Simulation summary

compound & symmetry & functional & single-crystal elastic constant C44 [GPa] & single-crystal elastic constant C55 [GPa] & single-crystal elastic constant C66 [GPa] & single-crystal elastic constant C14 [GPa] & single-crystal elastic constant C15 [GPa] & single-crystal elastic constant C16 [GPa] \\
\hline
Ag$_6$AuF$_{12}$ & P$\bar{1}$, #2 & r²SCAN & 6.5 & 16.5 & 7.7 & 1.4 & 10.6 & 3.1 \\